First-principles data

La2NSe (R3m) / DFT (r2SCAN) / density of states at the Fermi level: 0.26 per eV per atom
cubic beryllium sulfide (110) on orthorhombic ruthenium diarsenide (010), coincidence cell 2 / r2SCAN+rVV10 with HSE06 band edges / valence-band offset (BeS minus RuAs2): -1.49 eV / conduction-band offset (BeS minus RuAs2): 1.59 eV
monoclinic intermetallic Pd4Ag (C2/m, No. 12) / hybrid DFT (HSE06) / DOS near E_F (about ±0.4 eV): 1.007 states/eV per atom
K2MoAs2O9 (P21/c) / DFT (r2SCAN) / effective mass of holes at 14° to the bc-plane normal: 4.0 m0